Within PBEsol+DMFT, orthorhombic TiPSe (Immm) is found to have an electronic specific heat coefficient of 0.900 mJ/(mol K²).

Within r²SCAN, monoclinic Ag3Al5 (Cm) is found to have an energy above the convex hull of 11 meV atom⁻¹, an E_coh of 3.34 eV atom⁻¹, an electronic density of states at the Fermi level N(E_F) of 0.22 per eV per atom, a band value of the electronic specific heat coefficient of 4.16 mJ/(mol K²) and a density of 5.83 g/cc.

orthorhombic TaV4W3 (Pmmm) was studied in r²SCAN, where its energy above the convex hull equals 73 meV atom⁻¹, its E_coh equals 6.37 eV atom⁻¹, its electronic density of states at the Fermi level N(E_F) equals 1.03 per eV per atom, its band value of the electronic specific heat coefficient equals 19.36 mJ/(mol K²), its density equals 13.21 g/cc and its heat of formation with spin-orbit effects included equals -0.048 eV atom⁻¹.

OsB (P-6m2) was studied in GGA-PBEsol, where its S(298.15 K) equals 36.20 J/(mol K).

V5CAs3 (P63/mcm) was studied in r²SCAN, where its energy above the convex hull equals 134 meV atom⁻¹, its E_coh equals 4.91 eV atom⁻¹, its electronic density of states at the Fermi level N(E_F) equals 0.59 per eV per atom, its band value of the electronic specific heat coefficient equals 12.51 mJ/(mol K²) and its density equals 7.10 g/cc.

Within r²SCAN, monoclinic La2Ni3Si2 (C2/m) is found to have an energy above the convex hull of 104 meV atom⁻¹, an E_coh of 5.06 eV atom⁻¹, an electronic density of states at the Fermi level N(E_F) of 0.65 per eV per atom, a band value of the electronic specific heat coefficient of 10.64 mJ/(mol K²) and a density of 6.78 g/cc.

orthorhombic HoIrGe (Pnma) was studied in r²SCAN (remark: 4f levels left out), where its energy above the convex hull equals 0.0 meV atom⁻¹, its electronic density of states at the Fermi level N(E_F) equals 0.31 per eV per atom, its band value of the electronic specific heat coefficient equals 2.19 mJ/(mol K²), its density equals 12.96 g/cc and its heat of formation with spin-orbit effects included equals -1.045 eV atom⁻¹.

Within r²SCAN, orthorhombic Ca2MgAsP (Cmc21) is found to have a constant-volume heat capacity at 50 K of 26.5 J/(mol K), a constant-volume heat capacity at 100 K of 70.5 J/(mol K), a constant-volume heat capacity at 200 K of 105.0 J/(mol K), a constant-volume heat capacity at 298 K of 115.0 J/(mol K), a constant-volume heat capacity at 600 K of 122.0 J/(mol K) and a constant-volume heat capacity at 1000 K of 124.0 J/(mol K).

tetragonal Sc2FePt (P4/mmm) was studied in PBEsol+DMFT, where its electronic specific heat coefficient equals 2.456 mJ/(mol K²).

Within PBEsol+DMFT, 1T-NbS2 (P-3m1) is found to have an electronic specific heat coefficient of 5.190 mJ/(mol K²). Measurements on NbS2 (phase not stated) find a Sommerfeld coefficient of 10.71 mJ/(mol K²).

Within r²SCAN, monoclinic Hf2V3Ga4 (P21/c) is found to have an energy above the convex hull of 0.0 meV atom⁻¹, an E_coh of 4.68 eV atom⁻¹, an electronic density of states at the Fermi level N(E_F) of 0.30 per eV per atom, a band value of the electronic specific heat coefficient of 6.48 mJ/(mol K²), a density of 9.00 g/cc and a heat of formation with spin-orbit effects included of -0.449 eV atom⁻¹.

Ba2SrRe2O9 (R-3m) was studied in r²SCAN, where its energy above the convex hull equals 0.0 meV atom⁻¹, its E_coh equals 5.84 eV atom⁻¹, its electronic density of states at the Fermi level N(E_F) equals 0.30 per eV per atom, its band value of the electronic specific heat coefficient equals 9.8 mJ/(mol K²), its density equals 7.66 g/cc and its heat of formation with spin-orbit effects included equals -2.514 eV atom⁻¹.

Within r²SCAN, cubic TaNb6Bi (Pm-3) is found to have an energy above the convex hull of 0.0 meV atom⁻¹, an E_coh of 6.15 eV atom⁻¹, an electronic density of states at the Fermi level N(E_F) of 0.48 per eV per atom, a band value of the electronic specific heat coefficient of 9.04 mJ/(mol K²), a density of 10.44 g/cc and a heat of formation with spin-orbit effects included of -0.033 eV atom⁻¹.

The (110) face of tetragonal VRh4Pt4 (I4/mmm) (5.8 Å thick film) was studied in PBEsol+DMFT, where its electronic specific heat coefficient equals 31.725 mJ/(mol K²).

Within PBEsol+DMFT, HfTiVN3 (P3m1) (-0.8% biaxial strain in the (0001) plane) is found to have an electronic specific heat coefficient of 19.794 mJ/(mol K²).

Within r2SCAN, quasi-harmonic to first order, at constant pressure, with the electrons' part, if any, monoclinic Cu2MgHfO4 (P2/m) is found to have a r2SCAN-calculated heat capacity Cp at 300 K of 157.6 J/(mol K).